Calculated properties

Formula	Space group	Functional	Result
tetragonal Ag2AuZr	I-4m2	r2SCAN-L	volume of the conventional unit cell 149.3 Å³; number of atoms in the cell 8; volume per atom 18.67 Å³
MgO	Fm-3m	DFT (PBE)	volume of the conventional unit cell 76.60 Å³; number of atoms in the cell 8; volume per atom 9.575 Å³
tetragonal Ag2P4Sr	I4/mmm	DFT (PBEsol)	volume of the conventional unit cell (Z = 2) 297.0 Å³
CsRb4F5	P4/m	r2SCAN+rVV10	volume of the conventional unit cell 197.1 Å³; number of formula units Z 1